| compound | symmetry | case | method | result | experiment |
|---|---|---|---|---|---|
| MgMn4O4F6 | P1, no. 1 | - | r²SCAN+U shifted to the HSE06 gap | refractive index at long wavelengths 1.82; electronic permittivity 3.31; refractive index at 589 nm 1.87; birefringence at long wavelengths 0.323; birefringence at 589 nm 0.376; Abbe number 22 | - |
| ThZr2Sn | Cmcm, no. 63 | - | r2SCAN meta-GGA | unscreened plasma energy of free electrons 2.45 eV; least unscreened plasma energy over polarisations 1.88 eV; lowest plasmon 15.00 eV; sunlight absorbed by an opaque piece 44 %; daylight through a 10 nm film 23 %; width of hyperbolic range 0.00 eV | - |
| C26H32Cl2N4NiO2 | P-1, no. 2 | - | r²SCAN+rVV10 | hole mass (at 6° from b) 0.97 m_e; hole mass (at 5° from a) 12 m_e | - |
| Ba2TbNbO6 | I4/m | - | RPBE | static permittivity 73.0 | Ba(Tb0.5Nb0.5)O3 (alloy, perovskite): static permittivity 39 (ceramic, at microwave frequencies) |
| PdC10N2H10Cl6 | P-1, no. 2 | - | r²SCAN+rVV10 | hole mass (at 9° from b) 29 m_e | - |
| Cs2AuCuSe2 | C2/m, no. 12 | - | SevenNet-0 (machine-learned potential) | lowest optical phonon at the zone centre (negative if imaginary) 33.99 cm⁻¹ | - |
| Sr3ScAs3 | Cmce, no. 64 | - | r²SCAN+rVV10 | mean electron mass 2.10 m_e | - |
| chromium aluminum carbide MAX phase | - | - | r2SCAN meta-GGA | compliances at 0 K (S11 + S12) 2.84 1/TPa; compliances at 0 K (S13) -0.64 1/TPa; compliances at 0 K (S33) 3.32 1/TPa | - |
| Cs2Li3GaS4 | Ibam, no. 72 | - | r²SCAN shifted to the HSE06 gap | onset of direct absorption at 1 per μm 4.65 eV; calculated onset above band gap 0.31 eV; onset of direct absorption at 10 per μm 4.90 eV; direct absorption at 589 nm 0.00 per μm; efficiency of an ideal solar cell 0.5 μm thick by direct absorption 0.0 % | - |
| HfZrTi2P2 | I4mm | - | HSE12s | density of states within about 0.2 eV of the Fermi level 0.353 states/eV per atom | - |
| Mn2TaAl | P4/mmm | - | r2SCAN meta-GGA | net moment 1.04 μB/atom | - |
| α-NiMoO4 | C2/m | +2.4% biaxial strain in the (001) plane, other dimensions held | r2SCAN meta-GGA | net moment 0.33 μB/atom | - |